{"compound": "V2ReS3Se3", "space_group": "Cm", "method": "PBEsol+DMFT", "electronic heat capacity coefficient γ [mJ/(mol K²)]": 23.148}
{"compound": "CoPtNi5", "space_group": "R3m", "method": "PBEsol+DMFT", "electronic heat capacity coefficient γ [mJ/(mol K²)]": 114.17}
{"compound": "AlB2-type CrB2", "method": "PBEsol+DMFT", "electronic heat capacity coefficient γ [mJ/(mol K²)]": 17.976, "experiment": "Sommerfeld coefficient 13.59 mJ/(mol K²)"}
{"compound": "Co8Sn", "space_group": "I4/mmm", "method": "PBEsol+DMFT", "electronic heat capacity coefficient γ [mJ/(mol K²)]": 159.93}
{"compound": "Zr3NiO", "space_group": "Cmcm", "system": "+1.5% (010) biaxial strain, out-of-plane dimension fixed", "method": "PBEsol+DMFT", "electronic heat capacity coefficient γ [mJ/(mol K²)]": 9.210}
{"compound": "Ti3WAl2", "space_group": "P4/mmm", "method": "PBEsol+DMFT", "electronic heat capacity coefficient γ [mJ/(mol K²)]": 10.314}
{"compound": "MoFeCoSi", "space_group": "F-43m", "method": "PBEsol+DMFT", "electronic heat capacity coefficient γ [mJ/(mol K²)]": 56.48}
{"compound": "TiNb2Ge2", "space_group": "P4/mbm", "system": "(100) surface, 6.7 Å film", "method": "PBEsol+DMFT", "electronic heat capacity coefficient γ [mJ/(mol K²)]": 18.215}